Simulation summary

Q: What does r2SCAN give for the neutral Cu vacancy in tetragonal Al2Co2Cu (I4/mmm, tetragonal) (25-atom supercell, referenced to the pure elements) (remark: doubtful: it includes the strain energy of another functional's geometry)?
A: The E_f is 0.36 eV.

Q: What does r2SCAN give for trigonal Ba2H6Mg (P-3m1, trigonal)?
A: The hole effective mass m_h* in the (001) plane is 1.8 m_e and the hole effective mass along the c axis is 0.58 m_e.